| Crystal | Space group | Functional | Remark | Result |
|---|---|---|---|---|
| B1 Eu1 Ni4 | P6/mmm | r2SCAN meta-GGA | - | elastic constant (C11) 234 GPa; elastic constant (C12) 100 GPa; elastic constant (C13) 103 GPa; elastic constant (C33) 283 GPa; elastic constant (C44) 68.5 GPa |
| Cu1 Ir1 Mg3 | Cmcm | r2SCAN meta-GGA | - | elastic constant (C44) 67.6 GPa; elastic constant (C55) 9.0 GPa; elastic constant (C66) 68.4 GPa |
| F6 Pd1 V1 | P-1 | r²SCAN+U | - | elastic constant (C44) 35.8 GPa; elastic constant (C55) 44.5 GPa; elastic constant (C66) 28.6 GPa; elastic constant (C14) 16.1 GPa; elastic constant (C15) -12.0 GPa; elastic constant (C16) -0.7 GPa |
| Al3 Zn5 | Cmmm | r2SCAN meta-GGA | - | elastic constant (C11) 172 GPa; elastic constant (C12) 45.6 GPa; elastic constant (C13) 43.9 GPa; elastic constant (C22) 175 GPa; elastic constant (C23) 46.3 GPa; elastic constant (C33) 177 GPa |
| Nb1 Ni2 S3 | P21/m | r²SCAN+rVV10 | - | elastic constant (C44) 57.3 GPa; elastic constant (C55) 30.1 GPa; elastic constant (C66) 25.2 GPa; elastic constant (C15) 12.2 GPa; elastic constant (C25) 19.5 GPa; elastic constant (C35) 40.6 GPa |
| Co4AuAl5 | P4/mmm | r2SCAN meta-GGA | - | elastic constant (C11) 284 GPa; elastic constant (C12) 106 GPa; elastic constant (C13) 127 GPa; elastic constant (C33) 241 GPa; elastic constant (C44) 101 GPa; elastic constant (C66) 125 GPa |
| FeCoAl2 | P4/mmm | r2SCAN meta-GGA | - | elastic constant (C11) 312 GPa; elastic constant (C12) 68.6 GPa; elastic constant (C13) 102 GPa; elastic constant (C33) 218 GPa; elastic constant (C44) 115 GPa; elastic constant (C66) 130 GPa |
| Y2MgAu4In | P4/mmm | r2SCAN meta-GGA | - | elastic constant (C11) 125 GPa; elastic constant (C12) 79.1 GPa; elastic constant (C13) 84.0 GPa; elastic constant (C33) 121 GPa; elastic constant (C44) 23.8 GPa; elastic constant (C66) 17.5 GPa |
| Al1 Ba3 Ge3 | Imm2 | r2SCAN meta-GGA | - | elastic constant (C11) 78.5 GPa; elastic constant (C12) 20.1 GPa; elastic constant (C13) 12.9 GPa; elastic constant (C22) 70.4 GPa; elastic constant (C23) 22.4 GPa; elastic constant (C33) 72.4 GPa |
| Mo1 V2 W4 | P1 | r2SCAN meta-GGA | - | elastic constant (C24) -21.1 GPa; elastic constant (C25) -9.0 GPa; elastic constant (C26) 13.2 GPa; elastic constant (C34) 16.7 GPa; elastic constant (C35) 17.6 GPa; elastic constant (C36) 12.5 GPa |
| InGaIrO6 | P-31c | r2SCAN meta-GGA | - | elastic constant (C11) 321 GPa; elastic constant (C12) 152 GPa; elastic constant (C13) 124 GPa; elastic constant (C33) 202 GPa; elastic constant (C44) 77.0 GPa; elastic constant (C15) 1.7 GPa |
| V3Ni4Pt | I4/mmm | r2SCAN meta-GGA | - | elastic constant (C11) 296 GPa; elastic constant (C12) 216 GPa; elastic constant (C13) 174 GPa; elastic constant (C33) 334 GPa; elastic constant (C44) 137 GPa; elastic constant (C66) 147 GPa |
| MnCrVS4 | Cm | r2SCAN meta-GGA | - | elastic constant (C44) 51.5 GPa; elastic constant (C55) 48.9 GPa; elastic constant (C66) 53.1 GPa; elastic constant (C15) -6.5 GPa; elastic constant (C25) -2.5 GPa; elastic constant (C35) 7.7 GPa |
| Co1 Nb4 Si1 | P4/mcc | r2SCAN meta-GGA | - | elastic constant (C11) 331 GPa; elastic constant (C12) 139 GPa; elastic constant (C13) 127 GPa; elastic constant (C33) 350 GPa; elastic constant (C44) 112 GPa; elastic constant (C66) 112 GPa |
| Co1 Ge2 Sc2 | C2/m | r2SCAN meta-GGA | - | elastic constant (C11) 200 GPa; elastic constant (C12) 77.4 GPa; elastic constant (C13) 55.6 GPa; elastic constant (C22) 202 GPa; elastic constant (C23) 61.1 GPa; elastic constant (C33) 213 GPa |
| Nb1 S4 V1 | Cmm2 | r²SCAN+rVV10 | elastically unstable | elastic constant (C44) -6.3 GPa; elastic constant (C55) 60.8 GPa; elastic constant (C66) 19.3 GPa |
| 4H-zinc sulfide | P63mc | r2SCAN meta-GGA | - | elastic constant (C11) 129 GPa; elastic constant (C12) 59.4 GPa; elastic constant (C13) 45.0 GPa; elastic constant (C33) 149 GPa; elastic constant (C44) 30.3 GPa |
| Au1 La1 S2 | C2/m | r²SCAN+rVV10 | - | elastic constant (C11) 71.1 GPa; elastic constant (C12) 41.8 GPa; elastic constant (C13) 40.7 GPa; elastic constant (C22) 78.9 GPa; elastic constant (C23) 52.8 GPa; elastic constant (C33) 88.9 GPa |
| Al4 Ca5 Ga1 Si5 | P-6m2 | r2SCAN meta-GGA | - | elastic constant (C11) 149 GPa; elastic constant (C12) 57.1 GPa; elastic constant (C13) 26.0 GPa; elastic constant (C33) 66.9 GPa; elastic constant (C44) 40.7 GPa |
| zirconium(IV) nitride (Zr3N4) | Pnma | r2SCAN meta-GGA | - | elastic constant (C44) 51.7 GPa; elastic constant (C55) 103 GPa; elastic constant (C66) 126 GPa |
| MnNb2S6 | C2/m | r²SCAN+rVV10 | - | elastic constant (C11) 41.1 GPa; elastic constant (C12) 9.4 GPa; elastic constant (C13) 16.4 GPa; elastic constant (C22) 195 GPa; elastic constant (C23) 26.8 GPa; elastic constant (C33) 170 GPa |
| MgScGaS4 | Imma | r2SCAN meta-GGA | - | elastic constant (C44) 48.5 GPa; elastic constant (C55) 49.0 GPa; elastic constant (C66) 30.9 GPa |
| N1 O6 Ta3 | Cm | r2SCAN meta-GGA | - | elastic constant (C11) 398 GPa; elastic constant (C12) 144 GPa; elastic constant (C13) 98.8 GPa; elastic constant (C22) 399 GPa; elastic constant (C23) 108 GPa; elastic constant (C33) 431 GPa |
| In1 Sb3 Te4 Y8 | R-3m | r²SCAN+rVV10 | - | elastic constant (C11) 109 GPa; elastic constant (C12) 32.7 GPa; elastic constant (C13) 45.2 GPa; elastic constant (C33) 94.2 GPa; elastic constant (C44) 52.9 GPa; elastic constant (C14) -19.8 GPa |
| B4 Ba7 S13 | C2/c | r²SCAN+rVV10 | - | elastic constant (C46) -0.6 GPa |
| La6Sb3As2P | C2/m | r²SCAN+rVV10 | - | elastic constant (C46) -9.8 GPa |
| Tl2Mn(H2P2O7)2·2H2O | P-1 | r²SCAN+U | - | elastic constant (C24) 4.6 GPa; elastic constant (C25) 1.7 GPa; elastic constant (C26) -0.9 GPa; elastic constant (C34) 6.4 GPa; elastic constant (C35) 3.4 GPa; elastic constant (C36) 0.5 GPa |
| Al3 Ni5 | Cmmm | r2SCAN meta-GGA | - | elastic constant (C44) 106 GPa; elastic constant (C55) 117 GPa; elastic constant (C66) 144 GPa |
| C10H18MgN12O6 | P-1 | r²SCAN+rVV10 | - | elastic constant (C44) 4.1 GPa; elastic constant (C55) 22.1 GPa; elastic constant (C66) 12.0 GPa; elastic constant (C14) 1.0 GPa; elastic constant (C15) -6.5 GPa; elastic constant (C16) 19.6 GPa |
| LiPtIn2 | Fm-3m | r2SCAN meta-GGA | - | elastic constant (C11) 118 GPa; elastic constant (C12) 91.6 GPa; elastic constant (C44) 61.0 GPa |
| Br6 Cd1 Mn2 | P-31m | r²SCAN+U+rVV10 | - | elastic constant (C11) 57.5 GPa; elastic constant (C12) 19.9 GPa; elastic constant (C13) 9.5 GPa; elastic constant (C33) 24.4 GPa; elastic constant (C44) 6.0 GPa; elastic constant (C15) 1.7 GPa |
| Cl2 I2 Ta1 | Immm | r²SCAN+rVV10 | - | elastic constant (C11) 78.8 GPa; elastic constant (C12) 4.5 GPa; elastic constant (C13) 12.3 GPa; elastic constant (C22) 28.8 GPa; elastic constant (C23) 10.7 GPa; elastic constant (C33) 21.6 GPa |